Q: What does r2SCAN+rVV10 give for V2OTe2 (space group I4/mmm, #139)?
A: The volume of the conventional unit cell is 214.3 Å³ and the number of formula units Z is 2.

Task: estimate the r2SCAN+U result for NaMg7GeV15O32 (space group P1).
Answer: volume of the conventional unit cell 602.6 Å³ and number of formula units Z 1